r²SCAN+U run on TiTa3(PO4)6 (P1) finished: net magnetization = 0.0 μ_B/atom